Computed values

Formula  Space group  Case  Method  Remark  Result
Mg5O3  P-3m1, No. 164  -  DFT-r2SCAN  -  energy above the convex hull of competing phases 25 meV/atom
Sr6Cr2RuO12  P-1  -  r²SCAN+U  -  B0 136 GPa
Ba3CdSi2O8  P-3m1, No. 164  -  DFT-r2SCAN  -  basal-plane hole effective mass 7.3 m_e; hole effective mass along the c axis 2.0 m_e
Ca2SnO4  Pbam, No. 55  antisite Ca on the Sn sublattice  DFT-HSE06  -  transition level ε(-1/-2) measured from the VBM 1.60 eV; transition level ε(-1/-2) measured down from the CBM 2.93 eV
amorphous (HfO2)0.476(Al2O3)0.22(TiO2)0.305  -  -  r²SCAN+rVV10  a learned potential made the glass; this method failed its lab check; its conductivities tend to be low  Allen–Feldman thermal conductivity κAF at T = 600 K 1.20 W/(m·K)
InMoO6  P2  -  r²SCAN+rVV10  -  calculated bandgap 1.4 eV
Zr2CoCu  Amm2, No. 38  -  DFT-r2SCAN  -  DOS at EF 0.59 per eV per atom
Ca2Pt2Ga  C2/c, No. 15  -  DFT-r2SCAN  -  Ca 3d PDOS at EF (states/eV/Ca atom) 0.17; Pt 5d PDOS at EF (states/eV/Pt atom) 0.14; Ga 4s PDOS at EF (states/eV/Ga atom) 0.025; Ga 4p PDOS at EF (states/eV/Ga atom) 0.63